We ran rev-vdW-DF2 on Zr2Te3I [Pm] and found that its cell volume is 183.0 Å³, its number of formula units Z is 1 and its volume per atom is 30.50 Å³.
When ZnTa2C [R-3m] is calculated with HSEsol+SOC, the cell volume (hexagonal axes) is 167.7 Å³ and the number of formula units Z is 3.
We ran r2SCAN meta-GGA on Ba4N2HBr [R-3m] and found that its cell volume (hexagonal axes) is 639.6 Å³ and its number of formula units Z is 3.
When Tl4CsI5 [Immm] is calculated with DFT (PBEsol), the cell volume (Z = 2) is 868.0 Å³ and the volume per atom is 43.40 Å³.
We ran DFT (PBE) on Pb3Sr [Pm-3m] and found that its cell volume is 129.2 Å³, its number of atoms in the cell is 4 and its volume per atom is 32.30 Å³.
When La2Au3Si [Pmm2] is calculated with HSE06 hybrid DFT, the cell volume is 142.9 Å³ and the number of atoms in the cell is 6.
We ran r2SCAN0 on Bi3TeO9B [P6_3] and found that its cell volume is 388.9 Å³ and its number of formula units Z is 2.
We ran PET-OMAD-S+D3(BJ) (machine-learned potential) on SiNH6F [R3m] and found that its cell volume (hexagonal axes) is 263.7 Å³ and its number of atoms in the cell is 27.